Computed values

Compound & Symmetry & Theory & Field gradient Vzz (C) [×10²¹ V/m²] & Field gradient's asymmetry (C) \\
\hline
Hf3PtC & Cmcm & r²SCAN & -0.30 & 0.90 \\